r²SCAN+rVV10 shifted to the HSE06 gap run on trigonal GeI6ScTl [P312] finished: long-wavelength index of refraction = 2.37, optical permittivity ε_opt = 5.62, n(589 nm) = 2.58, Δn (long-wavelength limit) = 0.069, 589 nm birefringence = 0.128, Abbe coefficient = 7.0
r²SCAN+rVV10 run on monoclinic C10H8Cl2N2OPb [C2] finished: energy per unit area required to peel a layer from the bulk = 19.4 meV Å⁻², exfoliation energy = 41 meV/atom, monolayer IP = 5.39 eV
PBEsol run on tetragonal Al2AsSb [P-4m2], (001)-plane biaxial strain: -2.4% finished: lowest optical phonon frequency at Γ (imaginary shown as negative) = 69.36 cm-1, Tr(κ_L)/3 at 300 K = 35.15 W/(m K), phonon thermal conductivity κ_ph in the plane normal to c at 300 K = 35.49 W/(m K), phonon thermal conductivity along the c-axis at 300 K = 34.46 W/(m K), directionally averaged lattice thermal conductivity at 300 K without isotope scattering = 35.70 W/(m K)
r2SCAN run on monoclinic KN4O4Ti6 [P21/m] finished: formation energy = -2.44 eV atom⁻¹